Simulation summary

tetragonal CuIn5S8 (P-42m)
functional: r2SCAN
cell volume V: 349.0 Å³
number of formula units Z: 1

rhombohedral Rb2K2HgAs2 (R-3m)
functional: r2SCAN+rVV10
cell volume (hexagonal axes, 21 atoms): 829.7 Å³
volume per atom: 39.51 Å³

monoclinic Sr6Bi3IBr2 (C2/m)
functional: r2SCAN
volume of the conventional unit cell (24 atoms): 940.9 Å³
volume per atom: 39.20 Å³

monoclinic Al2B3As2P3 (Cm)
functional: PET-MAD-S 1.6+D3(BJ) (machine-learned potential)
cell volume V (Z = 2): 306.8 Å³

SrCaZrCrO6 (Pmmm)
functional: CHGNet 0.3.0 (machine-learned potential)
unit cell volume: 129.3 Å³
number of atoms in the cell: 10
volume per atom: 12.93 Å³

orthorhombic As2Te5 (Fdd2)
functional: LDA
volume of the conventional unit cell (Z = 8): 1890 Å³

AlB3N3As (Pm)
functional: rev-vdW-DF2
volume of the unit cell: 80.78 Å³
number of formula units Z: 1

NaCl-type BaTe
functional: revTPSS
volume of the conventional unit cell (8 atoms): 348.6 Å³

SrZnOsO4 (I4mm)
functional: r2SCAN
cell volume (Z = 2): 180.5 Å³
volume per atom: 12.89 Å³

orthorhombic Sc3NiCu2 (Cmmm)
functional: PBEsol
unit cell volume (12 atoms): 193.0 Å³

orthorhombic YGaGe (Cmcm)
functional: r2SCAN
cell volume: 245.8 Å³
number of atoms in the cell: 12

Ti4Fe3Pd (Im-3m)
functional: r2SCAN
cell volume: 226.1 Å³
number of formula units Z: 2

orthorhombic BaAsSe3 (Pna21)
functional: r2SCAN+rVV10
cell volume (20 atoms): 590.2 Å³

trigonal SnO2 (P3121)
functional: r2SCAN
unit-cell volume: 149.4 Å³
number of atoms in the cell: 9

tetragonal Cd4Se2STe (I-42m)
functional: r2SCAN
cell volume: 472.0 Å³
number of formula units Z: 2

cubic Ga8P7As (F-43m)
functional: r2SCAN+D4
cell volume (64 atoms): 1300 Å³